DFT results

With PBEsol, we obtain for B2AlAs3 in I-4m2 a wavenumber of the lowest-lying optical phonon at the Brillouin zone centre (negative if imaginary) of 98.05 cm-1, a directionally averaged linear coefficient of thermal expansion (CTE) at room temperature of 4.407 10⁻⁶/K, an in-plane (⊥ c) coefficient of linear thermal expansion at room temperature of 4.057 10⁻⁶/K, a linear thermal expansion coefficient parallel to the c axis at room temperature of 5.108 10⁻⁶/K, a Grüneisen parameter at room temperature of 0.731 and a heat capacity Cp at room temperature of 116.76 J/(mol K).